Calculated properties

TiVCSi (Pmm2, orthorhombic) | vdW-DF2 | volume of the unit cell (Z = 2): 108.0 Å³
KNb4O5F (P4/mmm) | r²SCAN | unit cell volume (11 atoms): 145.0 Å³ | volume per atom: 13.18 Å³
HgZn4S5 (I-4, tetragonal) | PET-OMat-S+D3(BJ) (machine-learned potential) | volume of the conventional unit cell: 411.3 Å³ | number of atoms in the cell: 20
LiBGeS4 (I-4, tetragonal) | HSE06 | cell volume V: 265.8 Å³ | number of atoms in the cell: 14
NaAsSeS (Cc, monoclinic) | r2SCAN+rVV10 | volume of the unit cell: 387.7 Å³ | number of formula units Z: 4
orthorhombic Bi2SiO5 (Cmc2_1, orthorhombic) | SevenNet-l3i5+D3(BJ) (machine-learned potential) | unit cell volume: 445.3 Å³ | number of formula units Z: 4
PdAgPb4 (I422, tetragonal) | r²SCAN | volume of the conventional unit cell (Z = 2): 297.6 Å³ | volume per atom: 24.80 Å³
chalcostibite CuSbS2 | r2SCAN+D4 | conventional cell volume: 329.1 Å³ | number of formula units Z: 4 | volume per atom: 20.57 Å³
Cs2AuSn (I-42m, tetragonal) | r²SCAN | conventional cell volume: 1672 Å³ | number of formula units Z: 8 | volume per atom: 52.25 Å³
Ti3GeN2 (P6_3/mmc, hexagonal) | r²SCAN | volume of the unit cell (Z = 2): 139.7 Å³
TaRhGa (P-62m, hexagonal) | r2SCAN+rVV10 | cell volume: 135.6 Å³ | number of atoms in the cell: 9 | volume per atom: 15.07 Å³
BeNiO2 (P2/m, monoclinic) | HSE06 | volume of the unit cell (Z = 2): 67.28 Å³
ZrCo2In (Immm, orthorhombic) | r²SCAN | unit cell volume: 122.3 Å³ | number of formula units Z: 2
Sr2AlO4 (I4/mmm, tetragonal) | r²SCAN | unit cell volume: 179.4 Å³ | number of formula units Z: 2 | volume per atom: 12.82 Å³
AgRuO(PO4) (C2/m, monoclinic) | r2SCAN+rVV10 | conventional cell volume: 363.2 Å³ | number of formula units Z: 4 | volume per atom: 11.35 Å³
Ti2Te3I (P-3m1, trigonal) | r2SCAN+rVV10 | conventional cell volume (12 atoms): 342.1 Å³ | volume per atom: 28.51 Å³